Calculated properties

crystal; symmetry; theory; E_surf [J/m2]
(031)-oriented PbHfO3 surface; Amm2; r2SCAN+rVV10; 1.4